Computed values

BaOsO3 [Pm-3m], at 12 GPa / r²SCAN+SOC / density of states within about 0.2 eV of the Fermi energy 0.603 states/eV per atom
tetragonal protactinium palladium phosphide (PaPdP₂) [No. 139] / r²SCAN / Pa 6d projected DOS at the Fermi level (states/eV per Pa atom) 0.089 / Pa 5f projected DOS at the Fermi level (states/eV per Pa atom) 0.63 / Pd 4d projected DOS at the Fermi level (states/eV per Pd atom) 0.13 / P 3p projected DOS at the Fermi level (states/eV per P atom) 0.14
triclinic potassium copper plutonium oxide (K₂CuPu₃O₁₂) [No. 2] / r²SCAN+U / Cu-projected spin moment magnitude from a calculation with spin-orbit coupling 0.55 μ_B / total spin magnetic moment with spin-orbit coupling 4.77 μB per formula unit
orthorhombic lead manganese fluoride (PbMn₂F₆) [No. 31] / r²SCAN+U / largest atomic magnetic moment 4.22 μ_B / magnetisation μ0M 0.00 T / ferromagnetic stabilization energy relative to the lowest competing magnetic order -23 meV per magnetic atom